Computed values

According to r2SCAN with HSE06 band edges, a native O interstitial in Ba2GeO4 (P21/c) has a no. of unpaired e⁻ (charge +2) of 0.00, a no. of unpaired e⁻ (charge +1) of 1, a no. of unpaired e⁻ (charge 0) of 0.00, a no. of unpaired e⁻ (charge -1) of 1 and a no. of unpaired e⁻ (charge -2) of 0.00.